DFT results

With r²SCAN, we obtain for the (001) surface of LaSn2 [Cmmm] (ending in La2Sn over 3 Sn) a work function φ of 2.99 eV.